amorphous Mo72Ti16Y12 by r²SCAN (remark: a learned potential made the glass; some cells are partly ordered) -> Kubo-Greenwood resistivity at 300 K 129 μΩ cm
amorphous Zr79Nb21 by r²SCAN (remark: a learned potential made the glass; some cells are partly ordered) -> Kubo-Greenwood resistivity at 300 K 136 μΩ cm
amorphous Ta48Ti31Ni21 by r²SCAN (remark: a learned potential made the glass) -> Kubo-Greenwood resistivity at 300 K 156 μΩ cm
amorphous Ni63W20B17 by r²SCAN (remark: a learned potential made the glass) -> Kubo-Greenwood resistivity at 300 K 141 μΩ cm